Computed values

At the r2SCAN meta-GGA level, Zn5Ni3 in No. 139 shows a partial DOS of Ni 3d states at EF per eV and Ni atom of 0.50 and a partial DOS of Zn 3d states at EF per eV and Zn atom of 0.008.
At the r²SCAN + spin-orbit coupling level, Na3BrCl2 in No. 164 shows a r²SCAN energy gap with spin-orbit interaction of 4.90 eV.
At the r²SCAN + spin-orbit coupling level, HfAs2 (hafnium diarsenide) in No. 62 (remark: The undoped crystal's own electrons and holes change the coefficient by 10 μV/K or more up to 10²⁰ per cm³ at 300 K, up to 10²⁰ at 600 K and up to 10²¹ at 900 K, and the second set's often at heavier doping and lower temperature too. Those values, of which some even have their sign reversed, hang on the overlap, and on giving electrons and holes the same relaxation time. r2SCAN can close a real gap) shows an intrinsic Seebeck coefficient at room temperature with DOS scattering of 12 uV/K, an intrinsic Seebeck coefficient at 600 K with DOS scattering of 15 uV/K and an intrinsic Seebeck coefficient at 900 K with DOS scattering of 19 uV/K.
At the r2SCAN meta-GGA level, trippkeite (copper(II) metaarsenite) (at 300 kelvin) shows a phonon thermal conductivity of 2.1 W/(m K), a lattice contribution to thermal conductivity in the isotopically pure limit of 2.2 W/(m K), a phonon thermal conductivity for a grain size of 100 nm of 2.0 W/(m K), a lattice component of thermal diffusivity of 0.99 mm²/s, a ρc_v of 2.15 MJ/(m³ K) and a Cv-weighted anharmonic phonon linewidth as % of frequency of 5.2.
At the r2SCAN meta-GGA level, Sc3Mg3Pd2Pt in P-62m shows a real part of the dielectric constant at a wavelength of 633 nm of -8.2 and an Im(ε) at 633 nm of 14.
According to r2SCAN meta-GGA, Pd6Ca2As in No. 12 has a first-neighbor distance r(Pd–As) of 2.43 Å and a first-neighbor distance r(Ca–Pd) of 2.95 Å.
At the r²SCAN+rVV10 level, Ag2BaSe2 in No. 15 shows a splitting of the top two valence bands of 0.33 eV.
At the r2SCAN meta-GGA level, Ga2CuPd4Fe in No. 123 shows an iron electric field gradient (Vzz) of 1.29 ×10²¹ V/m², an electric field gradient asymmetry η at the iron nucleus of 0.00, a palladium electric field gradient (Vzz) of 2.33 ×10²¹ V/m², an electric field gradient asymmetry η at the palladium nucleus of 0.71, a Pd quadrupolar coupling constant CQ (absolute value) of 37.2 MHz and a highest zero-field quadrupole resonance frequency of the Pd nuclei of 10.3 MHz.
According to DFT (PBEsol), RhYC2 in No. 38 has a density of states within about 0.2 eV of the Fermi energy of 0.208 states/eV per atom, a Hill shear modulus of 78.95 GPa, a modulus of elasticity (Hill average) of 204.6 GPa, a polarization-averaged intraband plasma energy of 2.619 eV, an orientationally averaged ρλ figure of merit of 30.88 10⁻¹⁶ Ω m² and a VRH Poisson's ratio of 0.296.
According to r2SCAN meta-GGA, Rh4Er5Ge10 in No. 127 has a N(EF) of 0.34 per eV per atom.
At the r²SCAN+rVV10 level, InGdBa2Se5 in No. 36 shows an enthalpy of formation of -1.92 eV per atom.
At the r2SCAN meta-GGA level, CuUPO in No. 129 shows a hole effective mass in the ab plane of 1.2 m_0.